Calculated properties

## Ba2AlTiTe5 (Cmc21)
r2SCAN+rVV10 results
abs(CQ) for Ti: 35.8 MHz
highest Ti NQR frequency: 7.65 MHz

## SrLaGa (#62)
r²SCAN results
abs(CQ) for La: 37.6 MHz
highest La NQR frequency: 8.02 MHz
zz component of the Ga electric-field-gradient tensor in its principal axis system: 1.77 ×10²¹ V/m²
gallium electric field gradient (EFG) asymmetry parameter: 0.67
abs(CQ) for Ga: 7.31 MHz
highest Ga NQR frequency: 3.92 MHz

## Y₃ScSb₂ (#71)
r2SCAN+rVV10 results
abs(CQ) for Sb: 23.8 MHz
highest Sb NQR frequency: 7.00 MHz

## ScZr₂Ni₄Si₄ (#71)
r²SCAN results
abs(CQ) for Zr: 19.3 MHz
highest Zr NQR frequency: 5.21 MHz
zz component of the Ni electric-field-gradient tensor in its principal axis system: -1.95 ×10²¹ V/m²
nickel electric field gradient (EFG) asymmetry parameter: 0.77
abs(CQ) for Ni: 7.64 MHz
highest Ni NQR frequency: 4.19 MHz

## NiCrTeO₆ (#163)
r2SCAN+U results
abs(CQ) for O: 5.69 MHz
highest O NQR frequency: 1.51 MHz

## Pb₂SnAs₂S₆ (#147)
r2SCAN+rVV10 results
abs(CQ) for As: 140 MHz
highest As NQR frequency: 70.1 MHz
zz component of the S electric-field-gradient tensor in its principal axis system: 13.8 ×10²¹ V/m²
sulfur electric field gradient (EFG) asymmetry parameter: 0.45
abs(CQ) for S: 23.1 MHz
highest S NQR frequency: 11.9 MHz

## MnOSe (#62)
r2SCAN+rVV10 results
abs(CQ) for O: 2.00 MHz
highest O NQR frequency: 0.598 MHz
zz component of the Se electric-field-gradient tensor in its principal axis system: 8.52 ×10²¹ V/m²
selenium electric field gradient (EFG) asymmetry parameter: 0.63

## Ba3CuGa2 (C2/c)
r²SCAN results
abs(CQ) for Ga: 28.3 MHz
highest Ga NQR frequency: 14.7 MHz

## MgZr2C (P63/mmc)
r²SCAN results
abs(CQ) for Zr: 22.9 MHz
highest Zr NQR frequency: 6.87 MHz
zz component of the C electric-field-gradient tensor in its principal axis system: 0.18 ×10²¹ V/m²
carbon electric field gradient (EFG) asymmetry parameter: 0.00

## Sr₂ZnAs₂ (#187)
r2SCAN+rVV10 results
abs(CQ) for Zn: 24.9 MHz
highest Zn NQR frequency: 7.46 MHz

## LiCaBi (#189)
r2SCAN+rVV10 results
abs(CQ) for Ca: 1.83 MHz
highest Ca NQR frequency: 0.391 MHz

## Y₂GaSb (#63)
r2SCAN+rVV10 results
abs(CQ) for Sb: 22.8 MHz
highest Sb NQR frequency: 6.75 MHz

## Sr2MgAg (P4/mmm)
r²SCAN results
abs(CQ) for Mg: 0.597 MHz
highest Mg NQR frequency: 0.179 MHz
zz component of the Ag electric-field-gradient tensor in its principal axis system: -2.94 ×10²¹ V/m²
silver electric field gradient (EFG) asymmetry parameter: 0.00

## NiCu₂Al₃ (#65)
r²SCAN results
abs(CQ) for Cu: 7.50 MHz
highest Cu NQR frequency: 4.03 MHz

## CuAu₈In₂ (#12)
r²SCAN results
abs(CQ) for In: 73.6 MHz
highest In NQR frequency: 11.5 MHz

## Ba₂Mg₄GaSi₃ (#115)
r²SCAN results
abs(CQ) for Ga: 53.7 MHz
highest Ga NQR frequency: 26.9 MHz

## KNi(CO₃)₂ (#148)
r2SCAN+U results
abs(CQ) for O: 6.50 MHz
highest O NQR frequency: 1.87 MHz

## Na₂HgIn₂Cl₆ (#12)
r2SCAN+rVV10 results
abs(CQ) for In: 311 MHz
highest In NQR frequency: 51.8 MHz

## KAg₃ZrS₄ (#215)
r2SCAN+rVV10 results
abs(CQ) for S: 9.99 MHz
highest S NQR frequency: 5.00 MHz

## cobalt(II) thiocyanate (#12)
r2SCAN+rVV10 results
abs(CQ) for S: 34.7 MHz
highest S NQR frequency: 17.4 MHz

## HfNiPdAl (#186)
r²SCAN results
abs(CQ) for Ni: 11.8 MHz
highest Ni NQR frequency: 5.92 MHz
zz component of the Pd electric-field-gradient tensor in its principal axis system: -5.60 ×10²¹ V/m²
palladium electric field gradient (EFG) asymmetry parameter: 0.00
abs(CQ) for Pd: 89.4 MHz
highest Pd NQR frequency: 26.8 MHz

## K₂ReCl₅F (#107)
r2SCAN+rVV10 results
abs(CQ) for Re: 545 MHz
highest Re NQR frequency: 163 MHz
zz component of the F electric-field-gradient tensor in its principal axis system: 10.7 ×10²¹ V/m²
fluorine electric field gradient (EFG) asymmetry parameter: 0.00

## CaVSb₂O₈ (#65)
r2SCAN+U results
abs(CQ) for V: 10.7 MHz
highest V NQR frequency: 2.29 MHz
zz component of the Sb electric-field-gradient tensor in its principal axis system: 10.7 ×10²¹ V/m²
antimony electric field gradient (EFG) asymmetry parameter: 0.55
abs(CQ) for Sb: 140 MHz
highest Sb NQR frequency: 39.9 MHz

## LuPd₅As (#123)
r²SCAN results
abs(CQ) for As: 23.1 MHz
highest As NQR frequency: 11.5 MHz